Calculated properties

compound & space group & functional & Drude plasma frequency [eV] & RMS Fermi velocity [×10⁵ m/s] & resistivity–mean free path product (ρλ) [×10⁻¹⁶ Ω m²] & min. plasma freq. [eV] & maximum Drude plasma frequency [eV] & product of resistivity and electron mean free path along the most favourable axis [×10⁻¹⁶ Ω m²] \\
\hline
AgLaPdSn2 & I-4m2, no. 119 & r2SCAN & 5.19 & 8.09 & 15.3 & 4.61 & 6.19 & 11.0 \\
Fe12GaSi3 & R-3m, no. 166 & r2SCAN & 5.62 & 4.48 & 8.92 & 5.27 & 5.79 & 8.12 \\
Y2In9Sn & P4/mmm & r2SCAN & 5.27 & 7.30 & 14.1 & 5.20 & 5.30 & 13.9 \\
AsMgRh & P-62m, no. 189 & r2SCAN & 4.08 & 5.76 & 20.0 & 1.54 & 6.72 & 7.85 \\
AgPd3Ti2 & P4mm, no. 99 & r2SCAN & 3.84 & 5.02 & 17.4 & 2.95 & 4.22 & 14.4 \\
CoMn4Pt15 & P4/mmm, no. 123 & r2SCAN & 5.45 & 4.82 & 8.98 & 5.11 & 5.62 & 8.46 \\
Ni8SbSc3 & R3m, no. 160 & r2SCAN & 1.92 & 1.59 & 22.7 & 1.92 & 1.93 & 22.4 \\
Ca2Ir2Zn3Sn & Cm & r2SCAN & 3.75 & 4.58 & 18.1 & 1.77 & 4.53 & 11.9 \\